First-principles data

Sr2IrSi2 (C2/m) / DFT (r2SCAN) / energy above hull 91 meV/atom / cohesive energy 4.65 eV/atom / states at Fermi level 0.34 per eV per atom / unenhanced Sommerfeld coefficient 4.00 mJ/(mol K²) / density 5.89 g/cm³ / formation energy with spin-orbit coupling -0.630 eV/atom
LaZrSb3 (Pbcm) / r²SCAN+rVV10 / energy above hull 76 meV/atom / cohesive energy 4.66 eV/atom / states at Fermi level 0.42 per eV per atom / unenhanced Sommerfeld coefficient 4.95 mJ/(mol K²) / density 7.01 g/cm³ / formation energy with spin-orbit coupling -0.941 eV/atom